Computed values

compound & space group & method & result \\
\hline
Pu2TeF3 & C2/m & r2SCAN meta-GGA & modulus of the Pu atomic spin moment with SO coupling 4.58 μ_B; net μ_spin (SOC) 10.72 μB per formula unit \\
Na2PuSnCl8 & P2/m & r²SCAN+U & modulus of the Pu atomic spin moment with SO coupling 4.50 μ_B; modulus of the Sn atomic spin moment with SO coupling 0.21 μ_B \\
CrRh5Ir2 & I4/mmm & r2SCAN meta-GGA & modulus of the Cr atomic spin moment with SO coupling 2.67 μ_B; modulus of the Rh atomic spin moment with SO coupling 0.20 μ_B; net μ_spin (SOC) 1.59 μB per formula unit \\
K3NaNp2O6 & C2/c & r²SCAN+U & modulus of the Np atomic spin moment with SO coupling 2.50 μ_B; net μ_spin (SOC) 5.72 μB per formula unit \\
Mg2CoIrGe2 & Ibam & r2SCAN meta-GGA & modulus of the Co atomic spin moment with SO coupling 0.61 μ_B \\
TaCo6Ga5 & Cmmm & r2SCAN meta-GGA & modulus of the Co atomic spin moment with SO coupling 0.96 μ_B \\
Na2Np2VS6 & C2/m & r2SCAN meta-GGA & modulus of the Np atomic spin moment with SO coupling 2.92 μ_B; modulus of the V atomic spin moment with SO coupling 2.23 μ_B; net μ_spin (SOC) 8.73 μB per formula unit \\
Na3TlPa2Se6 & C2/m & r²SCAN+rVV10 & modulus of the Pa atomic spin moment with SO coupling 0.85 μ_B \\
AuCrSnS3 & Cmcm & r2SCAN meta-GGA & modulus of the Cr atomic spin moment with SO coupling 2.78 μ_B \\
ThPu2C2 & R-3m & r2SCAN meta-GGA & modulus of the Pu atomic spin moment with SO coupling 4.13 μ_B; modulus of the C atomic spin moment with SO coupling 0.17 μ_B \\
CsAmTe4 & P4/nbm & r²SCAN+rVV10 & modulus of the Am atomic spin moment with SO coupling 6.14 μ_B \\
Tl3Mn2HfTe6 & C2/m & r²SCAN+rVV10 & modulus of the Mn atomic spin moment with SO coupling 4.37 μ_B; net μ_spin (SOC) 9.28 μB per formula unit \\
MnCu6Sn & Amm2 & r2SCAN meta-GGA & modulus of the Mn atomic spin moment with SO coupling 4.04 μ_B \\
AgPuO(PO4) & C2/c & r2SCAN meta-GGA & modulus of the Pu atomic spin moment with SO coupling 3.34 μ_B; net μ_spin (SOC) 3.85 μB per formula unit \\
TiAu2Zn & P4/mmm & r2SCAN meta-GGA & modulus of the Ti atomic spin moment with SO coupling 0.81 μ_B; net μ_spin (SOC) 1.05 μB per formula unit \\
GaPaCl5 & C2/c & r²SCAN+rVV10 & modulus of the Pa atomic spin moment with SO coupling 0.85 μ_B \\
Ra2LuIrO6 & Fm-3m & r2SCAN meta-GGA & modulus of the Ir atomic spin moment with SO coupling 0.75 μ_B; net μ_spin (SOC) 1.81 μB per formula unit \\
Pu2SiO5 & C2/c & r²SCAN+U & modulus of the Pu atomic spin moment with SO coupling 4.23 μ_B \\
VPd6Sb & P4/mmm & r2SCAN meta-GGA & modulus of the V atomic spin moment with SO coupling 1.88 μ_B \\
Ni2PtF8 & C2/m & r²SCAN+U & modulus of the Ni atomic spin moment with SO coupling 1.73 μ_B \\
SrFePuO6 & P-31c & r²SCAN+U & modulus of the Fe atomic spin moment with SO coupling 3.96 μ_B; modulus of the Pu atomic spin moment with SO coupling 1.17 μ_B; net μ_spin (SOC) 5.95 μB per formula unit \\
Ca2CoIr2 & Immm & r2SCAN meta-GGA & modulus of the Co atomic spin moment with SO coupling 1.91 μ_B \\
Mn2WGa & Fm-3m & r2SCAN meta-GGA & modulus of the Mn atomic spin moment with SO coupling 3.25 μ_B; modulus of the W atomic spin moment with SO coupling 0.91 μ_B; net μ_spin (SOC) 5.29 μB per formula unit \\
CoGaIO6 & P-31c & r2SCAN meta-GGA & modulus of the Co atomic spin moment with SO coupling 2.62 μ_B \\